First-principles data

Task: estimate the r²SCAN result for Ba4Pd4Ga (P4_2/n).
Answer: mean net atomic charge of Ba from Bader analysis 1.13 e, mean net atomic charge of Pd from Bader analysis -1.16 e and mean net atomic charge of Ga from Bader analysis 0.11 e

Q: What does r²SCAN give for Y3IrAg (Fmmm)?
A: The volume per atom is 24 Å³/atom.

Task: estimate the r²SCAN result for YSc3Rh2 (Pmc2_1).
Answer: wavelength of the dip in R(λ) 560 nm and reflectivity at the bottom of the spectral dip 45 %

Q: What does r²SCAN give for LaRh2AsP (P4/nmm)?
A: The ρλ product along the least favorable axis is 38.7 ×10⁻¹⁶ Ω m².

Q: What does r²SCAN give for the Cd_{Au} defect in SrAuP (P6_3/mmc) (1 in 8)?
A: The a is 4.357 angstrom, the lattice constant c is 8.566 angstrom, the ⟨d_NN⟩ (dopant site, 3-fold coordination) is 2.558 angstrom and the ΔV/V (per-atom volumes) is 1.300 %.

Task: estimate the r²SCAN result for Sr2SnO4 (distrontium stannate) (Pbam) (at 600 K).
Answer: wavenumber below which vibrational modes carry 50% of the heat current 60 cm-1 and wavenumber below which vibrational modes carry 90% of the heat current 185 cm-1

Task: estimate the r²SCAN result for HfZrTiPd4As4 (Pm).
Answer: absolute value of eQV_zz/h at the zirconium nucleus 18.4 MHz, frequency of the uppermost Zr NQR line 5.03 MHz, EFG V_zz (Ti) -1.39 ×10²¹ V/m², quadrupole asymmetry parameter for titanium 0.41, absolute value of eQV_zz/h at the titanium nucleus 8.30 MHz and frequency of the uppermost Ti NQR line 1.75 MHz

Task: estimate the r²SCAN+U result for the (001) surface of BaMo2O2(P2O7)2 (P21/c) (ending in O (out of MoO2) over half a plane of O, half a plane of O2P2, half a plane of O, MoO (out of MoO2) and OP, from the bulk band edges).
Answer: surface electron affinity χ 5.1 eV

Q: What does r²SCAN+rVV10 with HSE06 band edges give for the O_{P} defect in Cd2Sn2AsP3 (C2) (site 2b at 0 0.75 0.5) (remark: further charges may be stable)?
A: The trap level E_t − E_v (+/-) is 0.73 eV and the trap depth E_c − E_t (+/-) is 0.23 eV.

Task: estimate the r²SCAN result for Sr4InSi3 (Pmm2).
Answer: small-sphere absorption in water over the 400–700 nm range 13 μm²/μm³ and small-sphere absorption in water over the 700–1350 nm range 6.2 μm²/μm³

Task: estimate the r²SCAN result for Sr2Pt3Sn (R-3m).
Answer: mean net atomic charge of Sr from Bader analysis 1.35 e, mean net atomic charge of Pt from Bader analysis -1.00 e and mean net atomic charge of Sn from Bader analysis 0.28 e

Task: estimate the r²SCAN result for Sc3AgAl (Cmcm).
Answer: Sc 3d contribution to N(E_F) in states per eV per Sc atom 0.83, Ag 4d contribution to N(E_F) in states per eV per Ag atom 0.12 and Al 3p contribution to N(E_F) in states per eV per Al atom 0.41

Q: What does r²SCAN give for Ca2Ag4Ga3Al (P-4m2)?
A: The elastic modulus c11 is 81.7 GPa, the elastic modulus c12 is 56.4 GPa, the elastic modulus c13 is 64.3 GPa, the elastic modulus c33 is 102 GPa, the elastic modulus c44 is 28.1 GPa and the elastic modulus c66 is 27.8 GPa.

Q: What does r²SCAN give for NbVMn2 (P4/mmm)?
A: The Bader volume averaged over Nb sites is 15.8 Å^3, the Bader volume averaged over V sites is 12.1 Å^3 and the Bader volume averaged over Mn sites is 14.9 Å^3.

Task: estimate the r²SCAN result for α-pentalithium gallate.
Answer: mean net atomic charge of Li from Bader analysis 0.88 e, mean net atomic charge of Ga from Bader analysis 1.80 e and mean net atomic charge of O from Bader analysis -1.56 e

Q: What does HSE give for BiOF (bismuthyl fluoride) (R-3m)?
A: The theoretical energy gap is 4.3 eV.
In experiments on BiOF (P4/nmm), the band gap is 3.6 eV (approximate value).

Q: What does r²SCAN+rVV10 give for NaHg2F8 (C2/m)?
A: The Hg 5d contribution to N(E_F) in states per eV per Hg atom is 0.53 and the F 2p contribution to N(E_F) in states per eV per F atom is 0.28.

Q: What does r²SCAN give for BaSrZn2 (P4/mmm)?
A: The Drude plasma frequency is 4.49 eV, the RMS Fermi velocity is 6.07 ×10⁵ m/s, the ρλ is 15.7 ×10⁻¹⁶ Ω m², the minimum plasma frequency is 4.34 eV, the maximum Drude plasma frequency is 4.78 eV and the ρ_0λ along the best axis is 14.2 ×10⁻¹⁶ Ω m².

Q: What does r²SCAN give for Pr2HfS5 (Pnma)?
A: The effective electron mass in the b direction is 0.52 mₑ, the electron effective mass along the a axis is 0.64 mₑ and the electron effective mass m_e* along the c direction is 0.73 mₑ.

Task: estimate the r²SCAN result for VPt7 (I4/mmm).
Answer: interband contribution to ε_2 at 0.5 eV 148, interband contribution to ε_2 at 0.75 eV 111, interband contribution to ε_2 at 1 eV 73, interband contribution to ε_2 at 1.25 eV 56, interband contribution to ε_2 at 1.5 eV 46 and interband contribution to ε_2 at 2 eV 26

Task: estimate the r²SCAN result for V6GeSi (Pm-3) (remark: metallic, and in good metals electrons carry most of the heat).
Answer: B/G ratio 2.38, longitudinal speed of sound 6.96 km/s, shear wave velocity 3.61 km/s, Debye sound velocity v_D 4.04 km/s, Debye temperature 511 K and minimum lattice thermal conductivity 1.4 W/(m K)

Q: What does r²SCAN give for Zr3GaC2 (P6_3/mmc)?
A: The shear modulus G is 112 GPa, the Young's modulus is 271 GPa, the Poisson's ratio is 0.21, the mass per unit volume is 6.46 g/cm^3, the bulk modulus −V(∂P/∂V) is 154 GPa and the universal anisotropy is 0.07.

Task: estimate the r²SCAN+rVV10 result for Zn3In2F8 (C2/m).
Answer: in-plane electron effective mass 0.74 mₑ, conduction-band density-of-states effective mass 1.6 mₑ, 300 K effective density of conduction-band states N_C 5.1e+19 cm^-3, energy of the next conduction band above the lowest one 0.06 eV, valence-band hole effective mass 1.7 mₑ and in-plane hole effective mass 1.5 mₑ

Task: estimate the r²SCAN result for B2 TmAu.
Answer: interband contribution to ε_2 at 3 eV 6.8 and interband contribution to ε_2 at 5 eV 6.2